{"compound": "α-quartz GeO2", "space_group": "P3121", "system": "Y on Ge's site next to interstitial H", "method": "PBE0", "remark": "the host may rearrange around Y_Ge–H_i(+2); Y_Ge can rearrange into a lower defect; the host may rearrange around Y_Ge(+1)", "pairing energy (isolated defects minus complex) for Y_Ge^+1 + H_i^+1 → (Y_Ge–H_i)^+2 [eV]": 0.69}
{"compound": "beta-Si3N4", "system": "complex formed by an interstitial oxygen atom and a silicon-site vacancy", "method": "PBE0", "remark": "the host may rearrange around v_Si–O_i(-6); v_Si–O_i(-6) may not be converged; v_Si–O_i can rearrange into a lower defect; v_Si(-4) may not be converged; v_Si can rearrange into a lower defect; the host may rearrange around O_i(-2)", "pairing energy (isolated defects minus complex) for V_Si^-4 + O_i^-2 → (V_Si–O_i)^-6 [eV]": -1.89}
{"compound": "monoclinic HfO2", "space_group": "P21/c, #14", "system": "complex formed by hafnium-site titanium and hafnium-site scandium", "method": "r2SCAN meta-GGA", "pairing energy (isolated defects minus complex) for Sc_Hf^-1 + Ti_Hf^0 → (Sc_Hf–Ti_Hf)^-1 [eV]": 0.10, "pairing energy (isolated defects minus complex) for Sc_Hf^-1 + Ti_Hf^-1 → (Sc_Hf–Ti_Hf)^-2 [eV]": -0.18, "pairing energy (isolated defects minus complex) for Sc_Hf^-1 + Ti_Hf^-2 → (Sc_Hf–Ti_Hf)^-3 [eV]": -0.33}
{"compound": "rhombohedral LaAlO3", "space_group": "R-3c", "system": "F on O's site next to a vacancy of Al", "method": "HSE06 hybrid DFT", "remark": "the host may rearrange around F_O–v_Al(0); a level of F_O–v_Al may be missing", "pairing energy (isolated defects minus complex) for neutral pair from neutral constituents [eV]": 5.25}